Computed values

CaNb3S6 in P6322 by r2SCAN -> reflectance (450 nm) 39 %, reflectance (550 nm) 35 %, reflectance (633 nm) 31 %, reflectance (650 nm) 30 %